DFT results

* Ca1 Pt1 Sr1 (Pnma, #62): DFT-r2SCAN cell volume V 340.3 Å³, number of atoms in the cell 12, volume per atom 28.36 Å³
* Cu1 Li2 O2 (C2/m, #12): DFT-HSE06 cell volume V (Z = 2) 91.10 Å³
* Mo1 Ru1 Ti2 (Fm-3m, #225): DFT-HSE06 cell volume V 235.8 Å³, number of formula units Z 4
* Li1 Mn1 Ni1 Si1 (P4/nmm, #129): DFT-r2SCAN cell volume V (8 atoms) 93.20 Å³, volume per atom 11.65 Å³